Simulation summary

According to SevenNet-l3i5 (machine-learned potential), Ni5Nb3Sb5 [C2] has a unit-cell volume of 522.8 Å³, a number of formula units Z of 2 and a volume per atom of 20.11 Å³.
At the r2SCAN level, NaS [Cmce] shows a cell volume of 360.8 Å³ and a number of atoms in the cell of 16.
At the r2SCAN level, Ti2Si [Immm] shows a volume of the unit cell (Z = 2) of 91.68 Å³.
At the r2SCAN+rVV10 level, TaSc4N5 [P6_3/mmc] shows a conventional cell volume (20 atoms) of 219.8 Å³ and a volume per atom of 10.99 Å³.